Calculated properties

1. monoclinic Pd3NiHf3As4 (Pm, monoclinic): DFT (r2SCAN) plasma frequency 1.02 eV, rms electron group velocity at EF 3.05 ×10⁵ m/s, product of resistivity and mean free path 148 ×10⁻¹⁶ Ω m², minimum plasma frequency 0.81 eV, ωp,max 1.17 eV, ρλ product along the best axis 103 ×10⁻¹⁶ Ω m²
2. NbRh5 (Cmmm): DFT (r2SCAN) plasma frequency 5.19 eV, rms electron group velocity at EF 4.46 ×10⁵ m/s, product of resistivity and mean free path 8.85 ×10⁻¹⁶ Ω m², minimum plasma frequency 4.39 eV, ωp,max 5.79 eV, ρλ product along the best axis 7.09 ×10⁻¹⁶ Ω m²
3. monoclinic Zr2Sc6N (C2/c, monoclinic): DFT (r2SCAN) plasma frequency 1.22 eV, rms electron group velocity at EF 1.34 ×10⁵ m/s, product of resistivity and mean free path 49.8 ×10⁻¹⁶ Ω m², minimum plasma frequency 0.90 eV, ωp,max 1.37 eV, ρλ product along the best axis 40.8 ×10⁻¹⁶ Ω m²
4. rhombohedral PtV2N (R-3m, rhombohedral): DFT (r2SCAN) plasma frequency 5.02 eV, rms electron group velocity at EF 4.25 ×10⁵ m/s, product of resistivity and mean free path 8.70 ×10⁻¹⁶ Ω m², minimum plasma frequency 2.99 eV, ωp,max 5.77 eV, ρλ product along the best axis 6.60 ×10⁻¹⁶ Ω m²
5. tetragonal In2Y2Sr (P4/mbm, tetragonal): DFT (r2SCAN) plasma frequency 2.57 eV, rms electron group velocity at EF 3.86 ×10⁵ m/s, product of resistivity and mean free path 32.3 ×10⁻¹⁶ Ω m², minimum plasma frequency 1.67 eV, ωp,max 3.77 eV, ρλ product along the best axis 17.0 ×10⁻¹⁶ Ω m²
6. monoclinic FeLa2Ge2 (C2/m, monoclinic): DFT (r2SCAN) plasma frequency 0.96 eV, rms electron group velocity at EF 1.76 ×10⁵ m/s, product of resistivity and mean free path 106 ×10⁻¹⁶ Ω m², minimum plasma frequency 0.73 eV, ωp,max 1.19 eV, ρλ product along the best axis 69.8 ×10⁻¹⁶ Ω m²
7. monoclinic PdTa2Se6 (C2/m, monoclinic): r²SCAN+rVV10 plasma frequency 1.58 eV, rms electron group velocity at EF 3.63 ×10⁵ m/s, product of resistivity and mean free path 81.8 ×10⁻¹⁶ Ω m², minimum plasma frequency 0.28 eV, ωp,max 2.56 eV, ρλ product along the best axis 32.9 ×10⁻¹⁶ Ω m²
8. hexagonal In3CuSc5 (P63/mcm, hexagonal): DFT (r2SCAN) plasma frequency 2.11 eV, rms electron group velocity at EF 2.25 ×10⁵ m/s, product of resistivity and mean free path 27.4 ×10⁻¹⁶ Ω m², minimum plasma frequency 1.56 eV, ωp,max 2.92 eV, ρλ product along the best axis 15.5 ×10⁻¹⁶ Ω m²